First-principles data

## baddeleyite-type hafnium dioxide, S on the O site paired with a Hf-site vacancy (SO–VHf)
PBE0 results
remark: the host may rearrange around S_O–v_Hf(+4); S_O–v_Hf can rearrange into a lower defect; the host may rearrange around v_Hf(0)
binding energy (positive if they attract) (S_O(+4) + v_Hf(0) → S_O–v_Hf(+4)): 8.82 eV